DFT results

When MoRe (Cmm2) is calculated with PET-OMAD-S (machine-learned potential), the volume of the unit cell (12 atoms) is 179.8 Å³.